{"compound": "Ta5W3", "space_group": "R32", "system": "uniaxially strained by -1% along [0001]", "method": "r²SCAN+rVV10", "density of states within about 0.2 eV of the Fermi level [states/eV per atom]": 0.954}
{"compound": "Ir2Zn3", "space_group": "P-3m1", "method": "BEEF-vdW", "remark": "doubtful", "density of states within about 0.2 eV of the Fermi level [states/eV per atom]": 0.583}